DFT results

r2SCAN predicts that vlasovite (ZrNa2Si4O11) (space group C2/c) has a magnetic moment of 0.00 μB per formula unit.